Computed values

r2SCAN meta-GGA gives tetragonal MgCdZn2O4 in I-42m a rms displacement at 298 K (O, c) of 0.097 Å and a rms displacement at 298 K (O, perpendicular to c) of 0.089 Å.
r2SCAN meta-GGA predicts that olivine-type CaYGaO4 in Pnma has a rms displacement at 298 K (Ga, a) of 0.072 Å, a rms displacement at 298 K (Ga, b) of 0.076 Å, a rms displacement at 298 K (Ga, c) of 0.060 Å, a rms displacement at 298 K (O, a) of 0.081 Å, a rms displacement at 298 K (O, b) of 0.082 Å and a rms displacement at 298 K (O, c) of 0.076 Å.
r2SCAN meta-GGA predicts that trigonal BaPdIrO6 in P312 has a rms displacement at 298 K (O, c) of 0.107 Å and a rms displacement at 298 K (O, perpendicular to c) of 0.096 Å.
r2SCAN meta-GGA predicts that rhombohedral Ba2Mg17 in R-3m has a rms displacement at 298 K (Ba, c) of 0.112 Å, a rms displacement at 298 K (Ba, perpendicular to c) of 0.106 Å, a rms displacement at 298 K (Mg, c) of 0.121 Å and a rms displacement at 298 K (Mg, perpendicular to c) of 0.126 Å.
r2SCAN+U predicts that Sc2TiVO6 in R3 has a rms displacement at 298 K (Sc, c) of 0.066 Å, a rms displacement at 298 K (Sc, perpendicular to c) of 0.065 Å, a rms displacement at 298 K (Ti, c) of 0.061 Å, a rms displacement at 298 K (Ti, perpendicular to c) of 0.061 Å, a rms displacement at 298 K (V, c) of 0.061 Å and a rms displacement at 298 K (V, perpendicular to c) of 0.059 Å.
r2SCAN meta-GGA predicts that tetragonal CaYbH2Cl2 in P4mm has a rms displacement at 298 K (Ca, c) of 0.115 Å, a rms displacement at 298 K (Ca, perpendicular to c) of 0.088 Å, a rms displacement at 298 K (Yb, c) of 0.111 Å, a rms displacement at 298 K (Yb, perpendicular to c) of 0.085 Å, a rms displacement at 298 K (H, c) of 0.152 Å and a rms displacement at 298 K (H, perpendicular to c) of 0.147 Å.